{"formula": "ZrNb₃", "sg": "Fm3̄m", "xc": "PBEsol+SOC", "cell volume V [Å³]": 294.0, "number of formula units Z": 4, "volume per atom [Å³]": 18.38}
{"formula": "SrCuTeF", "sg": "P4/nmm", "xc": "MS-B86bl", "cell volume V [Å³]": 169.5, "number of formula units Z": 2}
{"formula": "Sr₄InGa₅Si₂", "sg": "Imm2", "xc": "PET-OMat-S (machine-learned potential)", "cell volume V [Å³]": 630.3, "number of formula units Z": 2}
{"formula": "Cu₆HfFeSb₄", "sg": "I4mm", "xc": "GGA-PBE", "cell volume V (Z = 2) [Å³]": 425.9, "volume per atom [Å³]": 17.75}